Within DFT (r2SCAN), L10 TiAl is found to have an atomisation energy per atom of 4.58 eV/atom. Experimentally, TiAl (L1_0, P4/mmm) has a cohesive energy of 4.51 eV per atom. Within DFT (r2SCAN), Na2B8O13 [P21/c] is found to have an atomisation energy per atom of 6.39 eV/atom. Within DFT (r2SCAN), Li2In2GeS6 [Cc, #9] is found to have an atomisation energy per atom of 3.60 eV/atom. Within DFT (r2SCAN), full-Heusler Mn2VAl is found to have an atomisation energy per atom of 4.04 eV/atom. Rh2Si [Pnma] (on the r2SCAN structure) was studied in RPA, where its atomisation energy per atom equals 5.93 eV/atom. A-type Ce2O3 was studied in DFT (r2SCAN), where its atomisation energy per atom equals 6.92 eV/atom. Cs2CrO4 [Pnma, #62] was studied in DFT (r2SCAN), where its atomisation energy per atom equals 4.48 eV/atom. Within r²SCAN+rVV10, wurtzite-stannite Li2CdGeS4 is found to have an atomisation energy per atom of 3.61 eV/atom. LiBa4Ga5Se12 [P-421c] was studied in r²SCAN+rVV10, where its atomisation energy per atom equals 4.08 eV/atom. CsInTe2 [C2/c] was studied in DFT (r2SCAN), where its atomisation energy per atom equals 2.85 eV/atom. YB4 [P4/mbm, #127] (r2SCAN-optimized structure) was studied in RPA, where its atomisation energy per atom equals 5.97 eV/atom.